Cs₃KNa₂Bi₂ (P3m1) was studied in r2SCAN+rVV10, where its n-type DOS effective mass equals 0.14 m₀, its conduction band effective density of states N_c at room temperature equals 1.3e+18 per cm³, its E_CB2 − E_CB1 equals 1.51 eV, its hole mass equals 2.9 m₀, its effective hole mass for density of states calculations equals 6.0 m₀ and its effective density of states in the valence band at room temperature equals 3.7e+20 per cm³.
Within r²SCAN, Na₂PdSeS (Cmc2₁) is found to have an n-type DOS effective mass of 2.0 m₀, a conduction band effective density of states N_c at room temperature of 7.1e+19 per cm³, an E_CB2 − E_CB1 of 0.25 eV, a hole mass of 2.0 m₀, an effective hole mass for density of states calculations of 2.2 m₀ and an effective density of states in the valence band at room temperature of 8.2e+19 per cm³.
InB₃O₆ (Ibam) was studied in r²SCAN, where its n-type DOS effective mass equals 0.64 m₀, its conduction band effective density of states N_c at room temperature equals 1.3e+19 per cm³, its E_CB2 − E_CB1 equals 1.98 eV, its hole mass equals 1.9 m₀, its effective hole mass for density of states calculations equals 2.4 m₀ and its effective density of states in the valence band at room temperature equals 9.3e+19 per cm³.
Within r²SCAN, Y₂MoO₆ (P4₂/mnm) is found to have an n-type DOS effective mass of 2.7 m₀, a conduction band effective density of states N_c at room temperature of 1.1e+20 per cm³, an E_CB2 − E_CB1 of 0.09 eV, a hole mass of 2.4 m₀, an effective hole mass for density of states calculations of 2.4 m₀ and an effective density of states in the valence band at room temperature of 9.5e+19 per cm³.
Within r²SCAN, Li4MoO5 (P-1) is found to have an n-type DOS effective mass of 6.5 m₀, a conduction band effective density of states N_c at room temperature of 4.2e+20 per cm³, an E_CB2 − E_CB1 of 0.09 eV, a hole mass of 3.9 m₀, an effective hole mass for density of states calculations of 8.8 m₀ and an effective density of states in the valence band at room temperature of 6.5e+20 per cm³.
Cs2Li2TiTe4 (C222) was studied in r2SCAN+rVV10, where its n-type DOS effective mass equals 2.5 m₀, its conduction band effective density of states N_c at room temperature equals 9.8e+19 per cm³, its E_CB2 − E_CB1 equals 0.02 eV, its hole mass equals 0.75 m₀, its effective hole mass for density of states calculations equals 0.73 m₀ and its effective density of states in the valence band at room temperature equals 1.6e+19 per cm³.
Within r2SCAN+rVV10, C11H15LaO10 (P-1) is found to have an n-type DOS effective mass of 8.1 m₀, a conduction band effective density of states N_c at room temperature of 5.8e+20 per cm³, an E_CB2 − E_CB1 of 0.15 eV, an effective hole mass for density of states calculations of 17 m₀, an effective density of states in the valence band at room temperature of 1.8e+21 per cm³ and an energy separation between the two highest valence bands of 0.39 eV.
CsAgMnBr₄ (P2₁/m) was studied in r2SCAN+U+rVV10, where its n-type DOS effective mass equals 0.38 m₀, its conduction band effective density of states N_c at room temperature equals 5.9e+18 per cm³, its ΔE to next CB (same spin) equals 0.42 eV, its hole mass equals 1.7 m₀, its effective hole mass for density of states calculations equals 6.0 m₀ and its effective density of states in the valence band at room temperature equals 3.7e+20 per cm³.
Within r2SCAN+rVV10, Cs₂KNpCl₆ (R-3m) is found to have an n-type DOS effective mass of 19 m₀, a conduction band effective density of states N_c at room temperature of 2.1e+21 per cm³, a ΔE to next CB (same spin) of 0.13 eV, an energy distance to the bottom of the conduction band of opposite spin of 0.74 eV, an effective hole mass for density of states calculations of 11 m₀ and an effective density of states in the valence band at room temperature of 9.4e+20 per cm³.
EuCuTeO6 (P-31c) was studied in r²SCAN, where its n-type DOS effective mass equals 12 m₀, its conduction band effective density of states N_c at room temperature equals 1.1e+21 per cm³, its ΔE to next CB (same spin) equals 0.00 eV, its hole mass equals 4.8 m₀, its effective hole mass for density of states calculations equals 4.9 m₀ and its effective density of states in the valence band at room temperature equals 2.7e+20 per cm³.
K3Mn2Br3Cl4 (Immm) was studied in r2SCAN+U+rVV10, where its n-type DOS effective mass equals 1.0 m₀, its conduction band effective density of states N_c at room temperature equals 2.5e+19 per cm³, its ΔE to next CB (same spin) equals 0.02 eV, its hole mass equals 5.3 m₀, its effective hole mass for density of states calculations equals 7.3 m₀ and its effective density of states in the valence band at room temperature equals 5e+20 per cm³.
NaSrCrF6 (P21/c) was studied in r2SCAN+U, where its n-type DOS effective mass equals 4.5 m₀, its conduction band effective density of states N_c at room temperature equals 2.4e+20 per cm³, its ΔE to next CB (same spin) equals 0.00 eV, its energy distance to the bottom of the conduction band of opposite spin equals 0.82 eV, its hole mass equals 48 m₀ and its effective hole mass for density of states calculations equals 17 m₀.
Within r²SCAN, H-neodymium orthoborate is found to have an n-type DOS effective mass of 5.7 m₀, a conduction band effective density of states N_c at room temperature of 3.4e+20 per cm³, an E_CB2 − E_CB1 of 0.12 eV, a hole mass of 2.8 m₀, an effective hole mass for density of states calculations of 3.3 m₀ and an effective density of states in the valence band at room temperature of 1.5e+20 per cm³.
Ba₂CaWN₄ (Pmmn) was studied in r²SCAN, where its n-type DOS effective mass equals 0.92 m₀, its conduction band effective density of states N_c at room temperature equals 2.2e+19 per cm³, its E_CB2 − E_CB1 equals 0.30 eV, its hole mass equals 1.6 m₀, its effective hole mass for density of states calculations equals 2.1 m₀ and its effective density of states in the valence band at room temperature equals 7.7e+19 per cm³.
Within r²SCAN, Li₆NClF₂ (C2/m) is found to have an n-type DOS effective mass of 0.55 m₀, a conduction band effective density of states N_c at room temperature of 1e+19 per cm³, an E_CB2 − E_CB1 of 1.66 eV, a hole mass of 3.5 m₀, an effective hole mass for density of states calculations of 4.7 m₀ and an effective density of states in the valence band at room temperature of 2.5e+20 per cm³.
Within r2SCAN+rVV10, C₃₀H₄₁KO₆Si (R3m) is found to have an n-type DOS effective mass of 16 m₀, a conduction band effective density of states N_c at room temperature of 1.7e+21 per cm³, an E_CB2 − E_CB1 of 0.00 eV, an effective hole mass for density of states calculations of 14 m₀, an effective density of states in the valence band at room temperature of 1.4e+21 per cm³ and an energy separation between the two highest valence bands of 1.60 eV.
orthorhombic strontium stannate (Pnma) was studied in r²SCAN, where its n-type DOS effective mass equals 0.36 m₀, its conduction band effective density of states N_c at room temperature equals 5.5e+18 per cm³, its E_CB2 − E_CB1 equals 2.88 eV, its hole mass equals 2.1 m₀, its effective hole mass for density of states calculations equals 3.8 m₀ and its effective density of states in the valence band at room temperature equals 1.8e+20 per cm³.
K₃P₁₁ (Pbcn) was studied in r2SCAN+rVV10, where its n-type DOS effective mass equals 1.1 m₀, its conduction band effective density of states N_c at room temperature equals 3.1e+19 per cm³, its E_CB2 − E_CB1 equals 0.08 eV, its hole mass equals 6.6 m₀, its effective hole mass for density of states calculations equals 8.5 m₀ and its effective density of states in the valence band at room temperature equals 6.2e+20 per cm³.
Ra₂AcSbO₆ (R-3) was studied in r²SCAN, where its n-type DOS effective mass equals 0.32 m₀, its conduction band effective density of states N_c at room temperature equals 4.6e+18 per cm³, its E_CB2 − E_CB1 equals 1.22 eV, its hole mass equals 5.5 m₀, its effective hole mass for density of states calculations equals 20 m₀ and its effective density of states in the valence band at room temperature equals 2.3e+21 per cm³.
LaNbO4 (I41/amd) was studied in r²SCAN, where its n-type DOS effective mass equals 1.2 m₀, its conduction band effective density of states N_c at room temperature equals 3.2e+19 per cm³, its E_CB2 − E_CB1 equals 0.24 eV, its hole mass equals 2.1 m₀, its effective hole mass for density of states calculations equals 7.7 m₀ and its effective density of states in the valence band at room temperature equals 5.4e+20 per cm³.
NaCoNp₂O₈ (Cmmm) was studied in r²SCAN, where its n-type DOS effective mass equals 6.1 m₀, its conduction band effective density of states N_c at room temperature equals 3.7e+20 per cm³, its ΔE to next CB (same spin) equals 0.08 eV, its energy distance to the bottom of the conduction band of opposite spin equals 0.62 eV, its hole mass equals 19 m₀ and its effective hole mass for density of states calculations equals 12 m₀.
CsRbNaBP₂ (C2/m) was studied in r2SCAN+rVV10, where its n-type DOS effective mass equals 1.1 m₀, its conduction band effective density of states N_c at room temperature equals 2.8e+19 per cm³, its E_CB2 − E_CB1 equals 0.31 eV, its hole mass equals 2.6 m₀, its effective hole mass for density of states calculations equals 3.0 m₀ and its effective density of states in the valence band at room temperature equals 1.3e+20 per cm³.
K₃Li₂HgF₉ (P-3m1) was studied in r²SCAN, where its n-type DOS effective mass equals 3.3 m₀, its conduction band effective density of states N_c at room temperature equals 1.5e+20 per cm³, its ΔE to next CB (same spin) equals 0.10 eV, its hole mass equals 5.6 m₀, its effective hole mass for density of states calculations equals 9.6 m₀ and its effective density of states in the valence band at room temperature equals 7.5e+20 per cm³.
Ca₂AuO₂Cl (R-3m) was studied in r²SCAN, where its n-type DOS effective mass equals 2.2 m₀, its conduction band effective density of states N_c at room temperature equals 8.5e+19 per cm³, its E_CB2 − E_CB1 equals 1.93 eV, its hole mass equals 12 m₀, its effective hole mass for density of states calculations equals 21 m₀ and its effective density of states in the valence band at room temperature equals 2.4e+21 per cm³.
Within r2SCAN+rVV10, CsSm₂CuSe₄ (Cmcm) is found to have an n-type DOS effective mass of 0.77 m₀, a conduction band effective density of states N_c at room temperature of 1.7e+19 per cm³, an E_CB2 − E_CB1 of 0.00 eV, a hole mass of 1.1 m₀, an effective hole mass for density of states calculations of 1.2 m₀ and an effective density of states in the valence band at room temperature of 3.1e+19 per cm³.
Fr₂Ag₂ZrSe₄ (C222) was studied in r2SCAN+rVV10, where its n-type DOS effective mass equals 0.34 m₀, its conduction band effective density of states N_c at room temperature equals 5.1e+18 per cm³, its E_CB2 − E_CB1 equals 0.49 eV, its hole mass equals 0.97 m₀, its effective hole mass for density of states calculations equals 2.4 m₀ and its effective density of states in the valence band at room temperature equals 9.5e+19 per cm³.
Within r2SCAN+U, Na₃Cr₂MoO₆ (C2/m) is found to have an n-type DOS effective mass of 2.4 m₀, a conduction band effective density of states N_c at room temperature of 9.6e+19 per cm³, a ΔE to next CB (same spin) of 0.23 eV, an energy distance to the bottom of the conduction band of opposite spin of 0.85 eV, a hole mass of 2.8 m₀ and an effective hole mass for density of states calculations of 2.3 m₀.
C₁₆H₁₈Cl₂N₂Pd (P-1) was studied in r2SCAN+rVV10, where its n-type DOS effective mass equals 8.5 m₀, its conduction band effective density of states N_c at room temperature equals 6.2e+20 per cm³, its E_CB2 − E_CB1 equals 0.05 eV, its hole mass equals 22 m₀, its effective hole mass for density of states calculations equals 13 m₀ and its effective density of states in the valence band at room temperature equals 1.2e+21 per cm³.
Within r²SCAN, KPbB₅O₉ (P2₁/c) is found to have an n-type DOS effective mass of 2.5 m₀, a conduction band effective density of states N_c at room temperature of 1e+20 per cm³, an E_CB2 − E_CB1 of 0.01 eV, a hole mass of 9.5 m₀, an effective hole mass for density of states calculations of 10 m₀ and an effective density of states in the valence band at room temperature of 8.1e+20 per cm³.
laihunite (Fe₃Si₂O₈) was studied in r2SCAN+U, where its n-type DOS effective mass equals 17 m₀, its conduction band effective density of states N_c at room temperature equals 1.7e+21 per cm³, its ΔE to next CB (same spin) equals 0.00 eV, its effective hole mass for density of states calculations equals 25 m₀, its effective density of states in the valence band at room temperature equals 3e+21 per cm³ and its VB1–VB2 splitting in the spin channel of the VBM equals 0.93 eV.
Within r2SCAN+rVV10, Rb₂PaPu₂Se₆ (C2/m) is found to have an n-type DOS effective mass of 12 m₀, a conduction band effective density of states N_c at room temperature of 1e+21 per cm³, a ΔE to next CB (same spin) of 0.00 eV, an effective hole mass for density of states calculations of 13 m₀, an effective density of states in the valence band at room temperature of 1.1e+21 per cm³ and a VB1–VB2 splitting in the spin channel of the VBM of 0.66 eV.
CsRbGeO₂Se (C2/m) was studied in r2SCAN+rVV10, where its n-type DOS effective mass equals 0.41 m₀, its conduction band effective density of states N_c at room temperature equals 6.5e+18 per cm³, its E_CB2 − E_CB1 equals 1.70 eV, its hole mass equals 4.5 m₀, its effective hole mass for density of states calculations equals 6.8 m₀ and its effective density of states in the valence band at room temperature equals 4.5e+20 per cm³.